Simulation summary

Li4P2S6 in P-3m1
functional: DFT (r2SCAN)
electron Fröhlich coupling constant: 1.64
polaron binding energy for electrons: 77 meV
electron polaron effective mass: 0.94 m_e
hole Fröhlich parameter αh: 1.69
polaron binding energy for holes: 80 meV
polaron-renormalized hole effective mass: 1.1 m_e

Ba2ZrSnO6 in No. 225
functional: DFT (r2SCAN)
electron Fröhlich coupling constant: 1.95
polaron binding energy for electrons: 128 meV
electron polaron effective mass: 0.67 m_e
hole Fröhlich parameter αh: 3.91
polaron binding energy for holes: 264 meV
polaron-renormalized hole effective mass: 5.0 m_e

La3Au3Sb4 in No. 220
functional: r2SCAN+rVV10 and r2SCAN
electron Fröhlich coupling constant: 0.150
polaron binding energy for electrons: 2.1 meV
electron polaron effective mass: 0.32 m_e
hole Fröhlich parameter αh: 0.263
polaron binding energy for holes: 3.7 meV
polaron-renormalized hole effective mass: 1.2 m_e

LaAuOTe in No. 67
functional: DFT (r2SCAN)
electron Fröhlich coupling constant: 1.14
polaron binding energy for electrons: 38 meV
electron polaron effective mass: 0.78 m_e
hole Fröhlich parameter αh: 0.849
polaron binding energy for holes: 28 meV
polaron-renormalized hole effective mass: 0.39 m_e

diphosphorus triselenide (P2Se3) in No. 14
functional: r2SCAN+rVV10 and r2SCAN
electron Fröhlich coupling constant: 0.400
polaron binding energy for electrons: 11 meV
hole Fröhlich parameter αh: 0.495
polaron binding energy for holes: 13 meV
mean polar LO phonon energy: 27 meV

MgHfN2 in I41/amd
functional: DFT (r2SCAN)
electron Fröhlich coupling constant: 0.828
polaron binding energy for electrons: 68 meV
electron polaron effective mass: 0.33 m_e
hole Fröhlich parameter αh: 1.12
polaron binding energy for holes: 92 meV
polaron-renormalized hole effective mass: 0.83 m_e

BaBi2Mo4O16 in C2/c
functional: DFT (r2SCAN)
electron Fröhlich coupling constant: 8.47
hole Fröhlich parameter αh: 6.48
mean polar LO phonon energy: 41 meV

Sr2Ca2Bi2S in I4/mmm
functional: r2SCAN+rVV10 and r2SCAN
electron Fröhlich coupling constant: 1.05
polaron binding energy for electrons: 18 meV
electron polaron effective mass: 0.33 m_e
hole Fröhlich parameter αh: 1.56
polaron binding energy for holes: 26 meV
polaron-renormalized hole effective mass: 0.62 m_e

LiInRh4O8 in F-43m
functional: DFT (r2SCAN)
electron Fröhlich coupling constant: 0.510
polaron binding energy for electrons: 31 meV
electron polaron effective mass: 0.57 m_e
hole Fröhlich parameter αh: 1.14
polaron binding energy for holes: 71 meV
polaron-renormalized hole effective mass: 3.2 m_e

Y2MoO6 in No. 142
functional: DFT (r2SCAN)
electron Fröhlich coupling constant: 6.25
mean polar LO phonon energy: 57 meV

Ba2YInTe5 in No. 36
functional: r2SCAN+rVV10 and r2SCAN
electron Fröhlich coupling constant: 0.911
polaron binding energy for electrons: 15 meV
electron polaron effective mass: 0.27 m_e
hole Fröhlich parameter αh: 1.51
polaron binding energy for holes: 26 meV
polaron-renormalized hole effective mass: 0.86 m_e

ReO3-type scandium trifluoride
functional: DFT (r2SCAN)
electron Fröhlich coupling constant: 7.17
hole Fröhlich parameter αh: 10.7
mean polar LO phonon energy: 67 meV